First-principles data

tetragonal Cs2TaSBr5 [I4mm, no. 107]
functional: rev-vdW-DF2
unit cell volume (18 atoms): 612.9 Å³

Hf2VN4 [Cmcm]
functional: r²SCAN
unit cell volume (28 atoms): 316.1 Å³

cubic SnS2O6 [Pa-3, no. 205]
functional: MACE-MPA-0 (machine-learned potential)
unit cell volume (Z = 4): 559.7 Å³
volume per atom: 15.55 Å³

Hf2SnSSe5 [P3m1]
functional: HSE06+D3(BJ)
unit cell volume: 211.0 Å³
number of formula units Z: 1

rhombohedral InAlO3 [R3m, no. 160]
functional: rev-vdW-DF2
unit cell volume (hexagonal axes): 166.2 Å³
number of atoms in the cell: 15

tetragonal Mn3SnC [P-4m2, no. 115]
functional: optB88-vdW
unit cell volume (Z = 1): 62.10 Å³

monoclinic In3Al2P4As [C2, no. 5]
functional: GGA-PBEsol
unit cell volume: 474.6 Å³
number of formula units Z: 2

BaY2S4 [Pnma]
functional: r²SCAN
unit cell volume (28 atoms): 723.2 Å³

trigonal Mg2Al2S3Te2 [P-3m1, no. 164]
functional: r2SCAN+D3(BJ)
unit cell volume: 214.6 Å³
number of formula units Z: 1

cubic cobalt [Fm-3m, no. 225]
functional: GGA-PBE
unit cell volume (4 atoms): 43.99 Å³
volume per atom: 11.00 Å³

MnFePt2 [I4/mmm]
functional: r²SCAN
unit cell volume: 114.4 Å³
number of atoms in the cell: 8

cubic V3Cr5 [Im-3m, no. 229]
functional: GGA-PBEsol
unit cell volume: 188.3 Å³
number of atoms in the cell: 16
volume per atom: 11.77 Å³